Formula  Space group  Case  Method  Remark  Result
C2H6O6S2Zn  Cc  -  r2SCAN+rVV10 shifted to the HSE06 gap  -  direct optical absorption onset E<sub>onset</sub> at 1 μm⁻¹ 5.60 eV; computed optical absorption onset relative to E<sub>g</sub> 0.14 eV; direct optical absorption onset E<sub>onset</sub> at 10 μm⁻¹ 6.31 eV; linear absorption coefficient (direct transitions, 589 nm) 0.00 per μm; ideal solar cell efficiency for a 0.5 μm thick absorber with direct absorption only 0.0 %
orthorhombic Mg1 O6 Pd3  Cmmm, no. 65  -  r2SCAN shifted to the HSE06 gap  -  long-wavelength limit of the optical refractive index n<sub>∞</sub> 3.22; high-frequency relative permittivity 10.3; n(589 nm) 3.49; optical anisotropy Δn in the long-wavelength limit 0.299; optical birefringence at 589 nm 0.339; direct optical absorption onset E<sub>onset</sub> at 1 μm⁻¹ 1.43 eV
tetragonal Cd4 Mg1 S5  I-4, no. 82  antisite cadmium on the magnesium sublattice, defect formation energy minimized over growth conditions  r2SCAN+rVV10 with HSE06 band edges  -  formation energy ΔE<sub>f</sub> with the Fermi level at the center of the bandgap -0.05 eV
KBiCu2Cl6  R-3  -  r2SCAN+rVV10  -  shortest Cu–Cl bond length 2.21 Å; shortest Bi–Cl bond length 2.73 Å; shortest K–Cl bond length 3.05 Å
Na3AuS2  R-3c  at 300 K  r2SCAN  -  100 × F<sub>cubic</sub>/F<sub>harmonic</sub> at classical thermal displacements 25; percentage share of four-phonon interactions in the scattering of heat-conducting phonons 8; percentage of κ<sub>lat</sub> carried by phonon coherences 11
Ru2SbAs3  Pm  -  r2SCAN + SOC  The undoped crystal's own electrons and holes change the coefficient by 10 μV/K or more up to 10¹⁹ per cm³ at 600 K and up to 10²⁰ at 900 K, and the second set's often at heavier doping and lower temperature too. Those values hang on the gap, and on giving electrons and holes the same relaxation time. r2SCAN usually makes a gap too narrow. HSE06 gives these bands a gap of 0.64 eV  intrinsic carrier concentration n<sub>i</sub> at T = 300 K 7.3e+16 cm^-3; intrinsic carrier concentration n<sub>i</sub> at T = 600 K 5.9e+18 cm^-3; intrinsic carrier concentration n<sub>i</sub> at T = 900 K 3.7e+19 cm^-3
orthorhombic Ga5 Ru6 Ti1  Cmmm, no. 65  -  r2SCAN  -  incompressibility 228 GPa
cubic Bi1 Cu3 S4  P-43m, no. 215  -  MACE-MPA-0 (machine-learned potential)  -  lowest q = 0 optical phonon frequency ν<sub>opt</sub> (minus sign if imaginary) 53.47 1/cm
tetragonal C6 Hf1 Ta2 V3  P4/mmm, no. 123  -  PBEsol  -  elastic stiffness c33 690.0 GPa; elastic stiffness c44 180.8 GPa; Poisson's ratio ν<sub>H</sub> in the Hill approximation 0.215; polycrystalline longitudinal sound velocity 7.559 km/s; polycrystalline shear wave velocity 4.552 km/s; elastic Debye temperature θ<sub>D</sub> 691.5 K
tetragonal H8 I10 In8 N1 P1  P-4, no. 81  -  r2SCAN+rVV10  -  incompressibility 15 GPa
SrZnOS  P212121  -  r2SCAN  -  m*<sub>DOS</sub> (electrons) 0.30 m_0; conduction band effective density of states N<sub>c</sub> at 300 K 4.1e+18 cm^-3; energy separation between the two lowest conduction bands 1.45 eV; hole effective mass 1.8 m_0; hole DOS effective mass 2.8 m_0; effective DOS N<sub>v</sub> (T = 300 K) 1.2e+20 cm^-3
(111)-oriented cubic Pu1 Sn3 surface  Pm-3m, no. 221  terminated by Pu1 Sn3 over Pu1 Sn3  r2SCAN  -  half the trace of the surface stress tensor (tensile positive) 1.2 N/m
monoclinic As1 Mg1 P1 Sn1  Cc, no. 9  -  PBEsol  -  hole effective mass m<sub>h</sub>* harmonically averaged over directions 0.189 m_0; isotropic shear modulus μ (Hill approximation) 23.54 GPa; VRH Young's modulus 61.87 GPa; Poisson's ratio ν<sub>H</sub> in the Hill approximation 0.314; polycrystalline longitudinal sound velocity 4.685 km/s; polycrystalline shear wave velocity 2.440 km/s
monoclinic Ge3 Mg2 O8  C2/m, no. 12  -  r2SCAN  -  specific heat capacity at 300 K 0.584 J/(g K)
monoclinic double perovskite Sr<sub>2</sub>InNbO<sub>6</sub>  -  -  r2SCAN  -  In quadrupolar coupling constant C<sub>Q</sub> (absolute value) 16.8 MHz; highest In NQR frequency 2.77 MHz; Nb-site V<sub>zz</sub> 0.80 ×10²¹ V/m²; asymmetry parameter of the electric field gradient at Nb 0.65; Nb quadrupolar coupling constant C<sub>Q</sub> (absolute value) 6.18 MHz; highest Nb NQR frequency 0.993 MHz
diamond-cubic germanium  -  substitutional phosphorus dopant next to a substitutional carbon dopant  HSE06  -  (1+/0) charge transition level above the VBM 0.41 eV; (1+/0) charge transition level below the CBM 0.34 eV; (0/1-) charge transition level above the VBM 0.56 eV; (0/1-) charge transition level below the CBM 0.19 eV
monoclinic O10 Rh3 V2  P2<sub>1</sub>/c, no. 14  -  r2SCAN+DMFT at 600 K  -  magnetic-ion contribution to the states at the poorer edge of the DMFT gap (0 if there is no gap or a wide band sets it) 0.00 %
C14 Laves phase GdOs<sub>2</sub>  -  -  r2SCAN  -  ΔE<sub>f</sub> -0.25 eV per atom
C7H7FN2S  P21/c  -  r2SCAN+rVV10  -  convex hull distance ΔE<sub>hull</sub> 231 meV per atom; cohesive energy (E<sub>coh</sub>) 4.84 eV per atom; ρ<sub>calc</sub> 1.54 g/cm^3
monoclinic Dy2 Rb3 Te6 Tm1  C2/m, no. 12  -  HSE06  4f levels left out  computed VBM–CBM gap 1.96 eV
orthorhombic Mn1 O4 Sn1 Zn1  Imma, no. 74  -  r2SCAN+U  -  11 component of the elastic stiffness tensor in Voigt notation 203 GPa; 12 component of the elastic stiffness tensor in Voigt notation 90.5 GPa; 13 component of the elastic stiffness tensor in Voigt notation 118 GPa; 22 component of the elastic stiffness tensor in Voigt notation 294 GPa; 23 component of the elastic stiffness tensor in Voigt notation 126 GPa; 33 component of the elastic stiffness tensor in Voigt notation 217 GPa
orthorhombic Al3 As5 Ga1 Sc1  Imm2, no. 44  -  PBEsol  doubtful  static dielectric constant κ 13.2
W(110)/ML PtTe<sub>2</sub> junction  -  -  r2SCAN+rVV10  the sheet didn't stay whole  energy per unit area to separate the interface into unrelaxed slabs 2.00 J m⁻²; interfacial separation d<sub>int</sub> 2.49 Å; contact work function 4.89 eV; vacuum level with the sheet relative to that without it -0.204 eV
MgZrPt2  Fm-3m  -  r2SCAN  -  reflectance dip wavelength 400 nm; reflectivity at the bottom of the spectral dip 32 %